Computed values

Task: estimate the GFN1-xTB (tight binding) result for ordered W0.5Mo0.5S1.5Se0.5 (space group P3m1).
Answer: unit cell volume (6 atoms) 106.4 Å³